According to r2SCAN+rVV10, LaBaS$_{2}$F (P4/nmm, No. 129) has a C11 of 103 GPa, a C12 of 38.9 GPa, a C13 of 38.8 GPa, a C33 of 75.3 GPa, a C44 of 7.2 GPa and a C66 of 37.8 GPa.
According to r2SCAN, WC-type hafnium monosulfide has a C11 of 252 GPa, a C12 of 102 GPa, a C13 of 109 GPa, a C33 of 304 GPa and a C44 of 146 GPa.
According to r2SCAN, BaMg4Sn2 (P42/mnm) has a C11 of 68.0 GPa, a C12 of 28.4 GPa, a C13 of 20.9 GPa, a C33 of 90.3 GPa, a C44 of 25.0 GPa and a C66 of 19.2 GPa.
According to r2SCAN, ScYO$_{2}$Se (P2$_{1}$/m, No. 11) has a C46 of -11.8 GPa.
According to r2SCAN, AuPd$_{4}$Mg$_{2}$Sb (R$\bar{3}$m, No. 166) has a C11 of 191 GPa, a C12 of 110 GPa, a C13 of 84.2 GPa, a C33 of 213 GPa, a C44 of 19.0 GPa and a C14 of -28.2 GPa.
At the r2SCAN+U level, dicobalt diphosphate (Co$_{2}$P$_{2}$O$_{7}$) (P$\bar{1}$, No. 2) shows a C44 of 73.4 GPa, a C55 of 72.6 GPa, a C66 of 79.8 GPa, a C14 of -8.4 GPa, a C15 of 9.2 GPa and a C16 of 3.6 GPa.
According to r2SCAN, ordered Sr$_{0.5}$Ca$_{0.5}$Au$_{2}$ (Immm, No. 71) has a C11 of 114 GPa, a C12 of 40.1 GPa, a C13 of 94.4 GPa, a C22 of 60.8 GPa, a C23 of 34.5 GPa and a C33 of 124 GPa.
At the r2SCAN level, Cu(O2)F (Pmn21) shows a C11 of 130 GPa, a C12 of 69.6 GPa, a C13 of 69.5 GPa, a C22 of 186 GPa, a C23 of 73.1 GPa and a C33 of 115 GPa.
At the r2SCAN+rVV10 level, Cs2TiI6 (Fm-3m) shows a C11 of 20.3 GPa, a C12 of 11.1 GPa and a C44 of 10.5 GPa.
According to r2SCAN, TlSb$_{4}$F$_{13}$ (I$\bar{4}$, No. 82) has a C16 of 4.7 GPa.
According to r2SCAN, Al$_{4}$Ag$_{2}$La$_{3}$ (C2/m, No. 12) has a C44 of 43.6 GPa, a C55 of 29.3 GPa, a C66 of 44.7 GPa, a C15 of -11.0 GPa, a C25 of 0.8 GPa and a C35 of -14.2 GPa.
According to r2SCAN+rVV10, cyclopentadienylzirconium tribromide (ZrC$_{5}$H$_{5}$Br$_{3}$) (P$\bar{1}$, No. 2) has a C24 of -2.7 GPa, a C25 of 0.6 GPa, a C26 of -0.3 GPa, a C34 of 4.6 GPa, a C35 of -1.8 GPa and a C36 of 2.4 GPa.